DFT results

We ran r2SCAN+rVV10 on C18H18Eu2N2O22 in P-1 and found that its per-atom electron population of the occupied Eu(4f) states is 6.2, its occupied Eu 4f band center relative to the valence band maximum is -0.89 eV, its per-atom electron population of the occupied C(2p) states is 2.3, its occupied C 2p band center relative to the valence band maximum is -5.66 eV, its per-atom electron population of the occupied O(2p) states is 4.7 and its occupied O 2p band center relative to the valence band maximum is -3.33 eV.
When IrSe$_{2}$F in C2/m is calculated with r2SCAN, the second-order elastic constant C$_{46}$ is 11.4 GPa.
We ran PBEsol on intermetallic MgTiPtZn in F$\bar{4}$3m (remark: without LO-TO splitting) and found that its ω$_{max}$(Γ) is 300 cm^-1.
We ran PBE0 on Sr on Zr's site next to Sr on Zr's site in monoclinic ZrO2 in P21/c (remark: the host may rearrange around Sr_Zr–Sr_Zr(0); the host may rearrange around Sr_Zr(0)) and found that its complex binding energy (energy released on pairing) for (Sr$_\text{Zr}$-Sr$_\text{Zr}$)[0] formed from Sr$_\text{Zr}$[0] + Sr$_\text{Zr}$[0] is 1.41 eV.
We ran r2SCAN on VNiRh2 in R-3m and found that its ω$_{p}$ is 3.54 eV, its square root of the mean-square Fermi velocity is 3.02 ×10⁵ m/s, its figure of merit ρ$_{0λ}$ is 13.6 ×10⁻¹⁶ Ω m², its lowest free-carrier plasma energy is 3.41 eV, its ω$_{p}$,max is 3.60 eV and its resistivity–mean free path product along the best axis is 12.3 ×10⁻¹⁶ Ω m².
We ran r2SCAN on Cs$_{3}$ScF$_{6}$ (cesium scandium fluoride) in P4/mnc and found that its electron effective mass m$_{n}$* (density of states) is 0.48 m_e, its effective density of states for electrons at T = 300 K is 8.4e+18 cm^-3, its energy separation to the next conduction band is 0.44 eV, its hole effective mass m$_{h}$* is 10 m_e, its density-of-states mass m$_{d}$* for holes is 19 m_e and its effective density of states in the valence band at 300 K is 2e+21 cm^-3.
When Sc$_{3}$Pt$_{4}$Ge$_{4}$ (scandium platinum germanide) in Immm is calculated with r2SCAN, the per-atom electron population of the occupied Sc(3d) states is 1.8, the barycentre of the filled part of the Sc 3d band referenced to the Fermi energy is -2.40 eV, the per-atom electron population of the occupied Pt(5d) states is 9.0, the barycentre of the filled part of the Pt 5d band referenced to the Fermi energy is -4.15 eV, the per-atom electron population of the occupied Ge(4s) states is 1.4 and the barycentre of the filled part of the Ge 4s band referenced to the Fermi energy is -9.73 eV.
We ran r2SCAN+rVV10 on Ba$_{4}$PSe$_{2}$Br in P2/m and found that its atomic volume is 36 Å3/atom.
We ran r2SCAN+U on SrMnGe2O6 in C2/c (at 600 K) and found that its median mean free path Λ of thermal energy carriers is 14 nm, its median phonon group velocity (heat-carrying modes) is 2.9 km s⁻¹ and its median τ of heat-carrying phonons is 4.7 ps.
We ran evGW@r2SCAN on W$_{3}$S$_{2}$Se$_{2}$Te$_{2}$ in P3m1 (remark: doubtful: the step to a band edge, which was taken from another method's bands, may not hold here) and found that its theoretical min. direct gap is 2.179 eV.
When CsPb$_{2}$TiCl$_{8}$ (cesium lead titanium chloride) in P$\bar{1}$ is calculated with r2SCAN+U+rVV10 shifted to the HSE06 gap, the theoretical E$_{onset}$ − E$_{g}$ is 1.51 eV, the direct optical absorption onset E$_{onset}$ at 10 μm⁻¹ is 4.89 eV, the direct absorption coefficient at 589 nm is 0.00 per μm and the ideal PCE at 0.5 μm absorber thickness (direct transitions only) is 0.3 %.
We ran r2SCAN+rVV10 on CaGe$_{3}$S$_{4}$ in Pm (+2.4% biaxial strain in the (010) plane) and found that its total energy per atom referenced to zero strain is 5.455 meV per atom and its average in-plane stress (tensile positive) is 1.682 GPa.
We ran r2SCAN on the (11$\bar{2}$2) hexagonal TiB$_{2}$ surface and found that its surface formation energy is 3.4 J m⁻².
We ran r2SCAN with HSE06 band edges on substitutional Cl on the O site (ClO) in BaCa$_{2}$(CO$_{3}$)$_{2}$F$_{2}$ in Cmcm (site 8g at 0.14 0.63 0.25) and found that its (−/0) thermodynamic transition level above the valence band edge is 3.56 eV and its (−/0) thermodynamic transition level below the conduction band edge is 3.21 eV.
When NaCuZr$_{2}$F$_{11}$ (sodium copper zirconium fluoride) in P$\bar{1}$ is calculated with r2SCAN+U, the per-atom electron population of the occupied Cu(3d) states is 9.1, the occupied Cu 3d band center relative to the valence band maximum is -2.47 eV, the per-atom electron population of the occupied Zr(4d) states is 1.5, the occupied Zr 4d band center relative to the valence band maximum is -3.74 eV, the per-atom electron population of the occupied F(2p) states is 5.6 and the occupied F 2p band center relative to the valence band maximum is -2.62 eV.
We ran r2SCAN on Pd$_{5}$Be$_{4}$P (palladium beryllium phosphide) in P4/mmm and found that its atomic volume is 13 Å3/atom.
When substitutional S on the Cl site (SCl) in K$_{2}$PbSnBr$_{2}$Cl$_{4}$ in P1 is calculated with the study of a defect (r2SCAN+rVV10, against HSE06's band edges, with one trapped carrier's self-interaction removed), the defect formation energy (DFE) with E$_{F}$ at the center of the band gap, under defect-favoring growth conditions is 0.18 eV.
We ran r2SCAN on intermetallic Ca$_{3}$Pd$_{4}$In$_{7}$ in C2/m and found that its imaginary part of the dielectric constant due to interband transitions at 0.5 eV is 86, its imaginary part of the dielectric constant due to interband transitions at 0.75 eV is 72, its imaginary part of the dielectric constant due to interband transitions at 1 eV is 47, its imaginary part of the dielectric constant due to interband transitions at 1.25 eV is 34, its imaginary part of the dielectric constant due to interband transitions at 1.5 eV is 28 and its imaginary part of the dielectric constant due to interband transitions at 2 eV is 16.
We ran r2SCAN+U on InMoO$_{4}$ (indium molybdenum oxide) in P2$_{1}$/c and found that its K/G is 2.54, its P-wave velocity V$_{P}$ is 6.43 km s⁻¹, its S-wave velocity V$_{S}$ is 3.26 km s⁻¹, its mean sound speed is 3.66 km s⁻¹, its Debye temperature is 475 K and its glass limit of κ$_{lat}$ is 1.4 W/mK.
When Sc3Ni2Cu in P4/mmm is calculated with r2SCAN, the (ρλ)_max (worst transport axis) is 11.2 ×10⁻¹⁶ Ω m².
We ran r2SCAN on LaPt$_{3}$As (lanthanum platinum arsenide) in P4/nmm and found that its imaginary part of the dielectric constant due to interband transitions at 0.5 eV is 41, its imaginary part of the dielectric constant due to interband transitions at 0.75 eV is 35, its imaginary part of the dielectric constant due to interband transitions at 1 eV is 36, its imaginary part of the dielectric constant due to interband transitions at 1.25 eV is 33, its imaginary part of the dielectric constant due to interband transitions at 1.5 eV is 27 and its imaginary part of the dielectric constant due to interband transitions at 2 eV is 17.
When Sc4BS3 in Cmmm is calculated with r2SCAN, the zz component of the B electric-field-gradient tensor in its principal axis system is -0.08 ×10²¹ V/m², the asymmetry parameter of the electric field gradient at B is 0.88, the magnitude of the B quadrupole coupling constant is 0.081 MHz and the maximum boron nuclear quadrupole resonance (NQR) frequency is 0.046 MHz.
We ran HSE06 on Rb$_{3}$SmTm$_{2}$Te$_{6}$ (rubidium samarium thulium telluride) in C2/m (remark: 4f levels left out) and found that its theoretical electronic band gap is 1.9 eV.
We ran r2SCAN + SOC on Pd$_{5}$InAs (palladium indium arsenide) in P4/mmm (remark: The undoped crystal's own electrons and holes change the coefficient by 10 μV/K or more up to 10²⁰ per cm³ at 300 K, up to 10²¹ at 600 K and up to 10²¹ at 900 K, and the second set's often at heavier doping and lower temperature too. Those values, of which some even have their sign reversed, hang on the overlap, and on giving electrons and holes the same relaxation time. r2SCAN can close a real gap) and found that its ratio of electrical conductivity to relaxation time at 300 K without doping is 220 ×10¹⁸ per Ω m s, its ratio of electrical conductivity to relaxation time at 600 K without doping is 220 ×10¹⁸ per Ω m s and its ratio of electrical conductivity to relaxation time at 900 K without doping is 230 ×10¹⁸ per Ω m s.
When NaAgIrCl$_{6}$ (sodium silver iridium chloride) in P$\bar{3}$1c is calculated with r2SCAN, the enthalpy of formation is -0.9 eV/atom.
When intermetallic Sc$_{8}$Ni$_{2}$Au in C2/m is calculated with r2SCAN, the theoretical energy gap including spin-orbit interaction is 0.00 eV.
We ran r2SCAN on Nb$_{3}$FeB$_{7}$ (niobium iron boride) in Cmcm and found that its mean Bader atomic volume of niobium is 11.8 Å³, its mean Bader atomic volume of iron is 8.7 Å³ and its mean Bader atomic volume of boron is 7.9 Å³.
When intermetallic La$_{3}$Au$_{4}$In$_{4}$ in Immm is calculated with r2SCAN, the ε′(633 nm) is 0.51 and the imaginary part of the dielectric function at 633 nm is 22.
We ran r2SCAN + SOC on C$_{9}$H$_{14}$ClNO$_{4}$ in P$\bar{1}$ and found that its VB spin splitting is 0.00 meV, its valence-band spin-splitting constant is 0.00 eV Å, its spin splitting Δ$_{CB}$ is 0.00 meV and its conduction-band spin-splitting constant α is 0.00 eV Å.
When C6H6CaCl2N2O in Pc is calculated with r2SCAN+rVV10, the shear modulus μ is 6.1 GPa, the modulus of elasticity is 16.1 GPa, the Poisson's ratio ν is 0.33, the D$_{calc}$ is 1.66 g cm⁻³, the bulk modulus (K) is 14.4 GPa and the universal anisotropy index A^U is 2.3.
When intermetallic MnFe$_{3}$Co$_{4}$ in P4/mmm is calculated with r2SCAN (remark: metallic, and in good metals electrons carry most of the heat), the K/G is 1.62, the P-wave velocity V$_{P}$ is 6.69 km s⁻¹, the S-wave velocity V$_{S}$ is 3.89 km s⁻¹, the mean sound speed is 4.32 km s⁻¹, the Debye temperature is 570 K and the glass limit of κ$_{lat}$ is 1.6 W/mK.
We ran r2SCAN on KTlCO3 in C2/c and found that its formation energy relative to the convex hull is 10 meV per atom, its cohesive energy is 4.74 eV/atom, its D$_{calc}$ is 5.15 g cm⁻³ and its spin-orbit-corrected formation energy per atom is -1.531 eV/atom.